DFT results

MnIrZnGa [F-43m] by r2SCAN => absolute value of the spin moment μS at the Mn site (SOC included) 3.76 μ_B, total spin moment M_spin with spin–orbit coupling (SOC) 3.75 μB per formula unit
tetragonal Li2NpCl6 [P42/mnm, tetragonal] by r2SCAN+U => absolute value of the spin moment μS at the Np site (SOC included) 2.73 μ_B
monoclinic Na3PuO4(O2) [P21/c, monoclinic] by r2SCAN => absolute value of the spin moment μS at the Pu site (SOC included) 0.93 μ_B
triclinic BaAg2OsCl8 [P-1, triclinic] by r2SCAN+rVV10 => absolute value of the spin moment μS at the Os site (SOC included) 1.00 μ_B
Pa2IBr8 [C2/m] by r2SCAN+rVV10 => absolute value of the spin moment μS at the Pa site (SOC included) 0.36 μ_B, total spin moment M_spin with spin–orbit coupling (SOC) 0.80 μB per formula unit
cubic Fr2RbAgF6 [Fm-3m, cubic] by r2SCAN => absolute value of the spin moment μS at the Ag site (SOC included) 0.95 μ_B, absolute value of the spin moment μS at the F site (SOC included) 0.16 μ_B
rhombohedral Tl4Sc3USe8 [R-3m, rhombohedral] by r2SCAN+rVV10 => absolute value of the spin moment μS at the U site (SOC included) 2.30 μ_B
RaGdCuO2(BO3) [P4bm] by r2SCAN => absolute value of the spin moment μS at the Gd site (SOC included) 6.87 μ_B, absolute value of the spin moment μS at the Cu site (SOC included) 0.50 μ_B